{"compound": "NiCr3P4", "space_group": "Cc", "method": "PBEsol", "remark": "another spin order may be lower", "total spin moment per formula unit [μB]": 1.46}
{"compound": "CoTeMoO6", "space_group": "P21212", "method": "r²SCAN", "remark": "not the ground state", "total spin moment per formula unit [μB]": 3.00}
{"compound": "Bi8Se3", "space_group": "R-3m", "method": "HSE06+D3", "total spin moment per formula unit [μB]": 0.00}
{"compound": "Sn3MgCaS8", "space_group": "R3m", "method": "r²SCAN", "total spin moment per formula unit [μB]": 0.00}